Within MACE-MPA-0 (machine-learned potential), tetragonal TiWO5 in I4mm is found to have a unit cell volume (Z = 2) of 251.3 Å³.

monoclinic Hf5Sn2Te3Se9 in Cm was studied in r2SCAN+rVV10, where its unit-cell volume equals 1062 Å³, its number of formula units Z equals 2 and its volume per atom equals 27.96 Å³.

trigonal GaInAsBi in P3m1 was studied in RPBE, where its cell volume equals 129.8 Å³, its number of formula units Z equals 1 and its volume per atom equals 32.46 Å³.

Within r2SCAN meta-GGA, rhombohedral Ca4TiGe3O12 in R-3 is found to have a conventional cell volume (hexagonal axes, Z = 6) of 1405 Å³ and a volume per atom of 11.71 Å³.

Within DFT-LDA, orthorhombic Sc2NiBi in Amm2 is found to have a unit cell volume of 157.9 Å³ and a number of atoms in the cell of 8.

Within DFT-LDA, orthorhombic ZrSi2 in Cmcm is found to have a cell volume V of 193.2 Å³ and a number of formula units Z of 4.

monoclinic WMo2 in C2/m was studied in SevenNet-l3i5 (machine-learned potential), where its volume of the conventional unit cell equals 192.6 Å³ and its number of formula units Z equals 4.

cubic TiV2Ir in F-43m was studied in PET-OMat-S (machine-learned potential), where its volume of the unit cell equals 225.5 Å³ and its number of atoms in the cell equals 16.

tetragonal Ti2W2GeSi in P4mm was studied in DFT (PBEsol), where its cell volume V equals 93.65 Å³ and its number of formula units Z equals 1.

cubic K2TaSbO6 in Fm-3m was studied in r2SCAN meta-GGA, where its unit cell volume equals 501.9 Å³, its number of formula units Z equals 4 and its volume per atom equals 12.55 Å³.

Within r2SCAN meta-GGA, tetragonal ZrSiSe in P4/nmm is found to have a volume of the conventional unit cell (6 atoms) of 112.7 Å³.

Within HSE06 hybrid DFT, Ru2CuAl in Fm-3m is found to have a conventional cell volume of 206.1 Å³ and a number of formula units Z of 4.

Within PET-MAD-S 1.6 (machine-learned potential), Cd4ZnSSe4 in Imm2 is found to have a volume of the unit cell of 536.4 Å³ and a number of formula units Z of 2.

FeSbS in P21/c was studied in SevenNet-l3i5 (machine-learned potential), where its volume of the unit cell (Z = 4) equals 200.2 Å³ and its volume per atom equals 16.69 Å³.

tetragonal ZrO2 was studied in DFT-LDA, where its volume of the conventional unit cell (Z = 2) equals 64.84 Å³ and its volume per atom equals 10.81 Å³.

Within r2SCAN meta-GGA, tetragonal YMnRhSi2 in I-4m2 is found to have a volume of the unit cell (Z = 2) of 163.8 Å³.